DFT results

DFT (r2SCAN) predicts that intermetallic Lu<sub>2</sub>Zr<sub>3</sub>Pt<sub>3</sub> (Ama2, #40) has a cell volume V of 658.9 Å³ and a number of formula units Z of 4. DFT (r2SCAN) gives rutile GeO2 (P42/mnm) a cell volume V of 55.86 Å³ and a number of formula units Z of 2. PET-MAD-S 1.6 (machine-learned potential) gives CsRbGeCl<sub>4</sub> (I4mm, #107) a cell volume V (Z = 2) of 461.6 Å³ and a volume per atom of 32.97 Å³. r2SCAN+rVV10 gives the cesium cerium tin selenide Cs<sub>3</sub>Ce<sub>3</sub>SnSe<sub>8</sub> (R-3m, #166) a unit cell volume (hexagonal axes, 45 atoms) of 1602 Å³. DFT (PBEsol) gives the scandium gallium telluride Sc<sub>2</sub>GaTe (Cmcm, #63) a unit-cell volume (Z = 4) of 347.4 Å³ and a volume per atom of 21.71 Å³. r2SCAN+rVV10 predicts that CsGeBrCl<sub>2</sub> (Cm, #8) has a volume of the unit cell (Z = 2) of 321.3 Å³. PET-OMat-S (machine-learned potential) predicts that ordered Hf<sub>0.5</sub>Ti<sub>0.5</sub>VO<sub>4</sub> (Pm, #6) has a conventional cell volume of 212.7 Å³, a number of atoms in the cell of 12 and a volume per atom of 17.72 Å³. DFT (PBEsol) gives Cr<sub>4</sub>C<sub>3</sub>N (Pm-3m, #221) (remark: not the ground state) a unit cell volume (Z = 1) of 66.37 Å³.